Calculated properties

Within r2SCAN+U, Ni3O16Te3Ti2 (Cm, No. 8) is found to have a maximum local spin magnetic moment μ_spin within a sphere of 1.69 μB.
Within r2SCAN+rVV10, Bi4MnSe7 (C2/m, No. 12) is found to have a maximum local spin magnetic moment μ_spin within a sphere of 4.34 μB.
Within r²SCAN, B4Fe2Nb (Immm, No. 71) is found to have a maximum local spin magnetic moment μ_spin within a sphere of 2.01 μB.
Rb2FeO4 (Pnma) was studied in r2SCAN+U, where its maximum local spin magnetic moment μ_spin within a sphere equals 1.43 μB and its min E(other magnetic orders) − min E(altermagnetic orders) equals -0.7 meV per magnetic atom.
Within r²SCAN, FeLaP2Ru (I-4m2, No. 119) is found to have a maximum local spin magnetic moment μ_spin within a sphere of 0.93 μB.
Within r2SCAN+U, As2LiMnO7 (P1, No. 1) is found to have a maximum local spin magnetic moment μ_spin within a sphere of 3.33 μB.
Within r²SCAN, Co2Ga4La3 (C2/m, No. 12) is found to have a maximum local spin magnetic moment μ_spin within a sphere of 1.47 μB.
Within r²SCAN, IrSiV (Pnma, No. 62) is found to have a maximum local spin magnetic moment μ_spin within a sphere of 1.80 μB, an average spin splitting in the highest 1 eV of occupied states of 0.047 eV, a mean spin splitting ⟨ΔE_s⟩ of the empty bands (lowest 1 eV) of 0.060 eV, a maximum current spin polarization of 7 % and a min E(other magnetic orders) − min E(altermagnetic orders) of 37 meV per magnetic atom.
BaFe4Sb12 (Im-3, No. 204) was studied in r²SCAN, where its maximum local spin magnetic moment μ_spin within a sphere equals 1.48 μB and its min E(other magnetic orders) − min E(altermagnetic orders) equals -22 meV per magnetic atom.
Within r²SCAN, Ir3MnY2 (P63/mmc, No. 194) is found to have a maximum local spin magnetic moment μ_spin within a sphere of 3.48 μB and a min E(other magnetic orders) − min E(altermagnetic orders) of -53 meV per magnetic atom.
Ba3Fe2MoO9 (P-3m1, No. 164) was studied in r2SCAN+U, where its maximum local spin magnetic moment μ_spin within a sphere equals 3.86 μB.
CoFe2(PO4)3 (R-3c) was studied in r2SCAN+U, where its maximum local spin magnetic moment μ_spin within a sphere equals 3.96 μB, its average spin splitting in the highest 1 eV of occupied states equals 0.015 eV and its mean spin splitting ⟨ΔE_s⟩ of the empty bands (lowest 1 eV) equals 0.015 eV.
As3La2MnPd4 (P-4m2, No. 115) was studied in r²SCAN, where its maximum local spin magnetic moment μ_spin within a sphere equals 4.11 μB.
F9K3PdZn2 (P-3m1, No. 164) was studied in r²SCAN, where its maximum local spin magnetic moment μ_spin within a sphere equals 1.39 μB.
Se6UZr2 (P-31m, No. 162) was studied in r2SCAN+rVV10, where its maximum local spin magnetic moment μ_spin within a sphere equals 1.90 μB.
BaCl8MnPb2 (P2/m, No. 10) was studied in r2SCAN+U+rVV10, where its maximum local spin magnetic moment μ_spin within a sphere equals 4.51 μB.
Within r²SCAN, CaMnN2 (Pnma, No. 62) is found to have a maximum local spin magnetic moment μ_spin within a sphere of 1.62 μB and a min E(other magnetic orders) − min E(altermagnetic orders) of -159 meV per magnetic atom.
F6MnSn (Fm-3m, No. 225) was studied in r2SCAN+U, where its maximum local spin magnetic moment μ_spin within a sphere equals 4.27 μB.
Within r²SCAN, CCa2Fe2Si2 (C2/m, No. 12) is found to have a maximum local spin magnetic moment μ_spin within a sphere of 1.13 μB.
Within r2SCAN+U, F4LiTi (Cmmm, No. 65) is found to have a maximum local spin magnetic moment μ_spin within a sphere of 0.69 μB.
Within r²SCAN, Ga12Gd4Pd (Im-3m, No. 229) is found to have a maximum local spin magnetic moment μ_spin within a sphere of 7.11 μB, an average spin splitting in the highest 1 eV of occupied states of 0.071 eV, a mean spin splitting ⟨ΔE_s⟩ of the empty bands (lowest 1 eV) of 0.080 eV, a maximum current spin polarization of 6 % and a min E(other magnetic orders) − min E(altermagnetic orders) of 2.0 meV per magnetic atom.
Within r²SCAN, RbRhUS3 (Cmcm) is found to have a maximum local spin magnetic moment μ_spin within a sphere of 1.44 μB, an average spin splitting in the highest 1 eV of occupied states of 0.010 eV, a mean spin splitting ⟨ΔE_s⟩ of the empty bands (lowest 1 eV) of 0.006 eV and a min E(other magnetic orders) − min E(altermagnetic orders) of -0.2 meV per magnetic atom.
AlMn3Pt4 (I4/mmm, No. 139) was studied in r²SCAN, where its maximum local spin magnetic moment μ_spin within a sphere equals 4.09 μB.
Within r2SCAN+U, CoCs2O3 (Cmce, No. 64) is found to have a maximum local spin magnetic moment μ_spin within a sphere of 2.84 μB and a min E(other magnetic orders) − min E(altermagnetic orders) of -0.4 meV per magnetic atom.